First-principles data

Task: estimate the B3LYP result for Cd2HgTe3 (Cc).
Answer: total magnetic moment per formula unit 0.00 μB

Q: What does MVS give for Cu7Fe (Fm-3m) (remark: not the ground state)?
A: The net moment is 3.18 μB/formula unit.

Q: What does r²SCAN+rVV10 give for Sn16In31FeSe16 (P2)?
A: The total magnetic moment per formula unit is 0.00 μB.

Task: estimate the DFT (r2SCAN) result for BeTi4N2 (Cmcm).
Answer: net magnetic moment 0.00 μB per formula unit

Task: estimate the r²SCAN+rVV10 result for Li2PuSn3Se6 (C2/m).
Answer: total spin moment 0.00 μB per formula unit

Q: What does PBEsol+SOC give for CoFI (P21/m) (remark: another spin order may be lower)?
A: The total spin moment is 2.93 μB per formula unit.

Q: What does DFT (r2SCAN) give for Gd24Ga7AlO48 (Cm) (remark: the magnetic order is undecided)?
A: The net magnetic moment is 0.00 μB per formula unit.

Q: What does DFT (r2SCAN) give for NaGaSn2S6 (I-42d)?
A: The magnetic moment is 0.00 μB/formula unit.

Q: What does DFT (r2SCAN) give for NiMgPd2O4 (C2/m)?
A: The magnetic moment is 0.26 μB per formula unit.

Task: estimate the r²SCAN+rVV10 result for InYRb2F6 (Fm-3m).
Answer: net magnetic moment 0.00 μB per formula unit

Q: What does DFT (r2SCAN) give for Ag6GdNaO8 (Pm-3) (remark: the magnetic order is undecided)?
A: The total spin moment is 6.98 μB per formula unit.

Q: What does r²SCAN+U give for Mn2Ga3CrO8 (R-3m) (remark: the magnetic order is undecided)?
A: The total magnetic moment per formula unit is 3.00 μB.

Task: estimate the DFT (r2SCAN) result for Sc2InN3 (I4/mmm).
Answer: total spin moment 0.00 μB per formula unit

Q: What does DFT (r2SCAN) give for Nb2NiO6 (P4_2/mnm)?
A: The magnetic moment is 0.00 μB per formula unit.

Task: estimate the r²SCAN+rVV10 result for MnCuOSe (P-3m1).
Answer: net moment 0.00 μB/formula unit

Q: What does DFT (r2SCAN) give for IrCr2N (R3m)?
A: The net magnetic moment is 0.00 μB/formula unit.

Task: estimate the r²SCAN+U+rVV10 result for serpentine Ni3Ge2O9H4 (P31m).
Answer: total magnetic moment 6.00 μB/formula unit

Q: What does DFT (r2SCAN) give for HfCrCuS4 (Imma)?
A: The net moment per formula unit is 0.00 μB.

Task: estimate the DFT (r2SCAN) result for Ti2Mo9Tc (P-3m1).
Answer: total spin moment 0.00 μB/formula unit

Task: estimate the DFT-PBE result for Sn3InLiK4 (Cc).
Answer: magnetic moment 0.00 μB per formula unit

Task: estimate the DFT (r2SCAN) result for IrLa4O7 (C2/m) (remark: the magnetic order is undecided).
Answer: net magnetic moment 0.33 μB per formula unit

Q: What does vdW-DF give for Fe6CoNi (Amm2) (remark: another spin order may be lower)?
A: The net magnetic moment is 17.30 μB per formula unit.

Task: estimate the r²SCAN+rVV10 result for Sc2SbAs (R-3m).
Answer: total magnetic moment 0.00 μB/formula unit

Q: What does r²SCAN+rVV10 give for Ag3Co3Sb4 (I-43d)?
A: The magnetic moment is 2.73 μB per formula unit.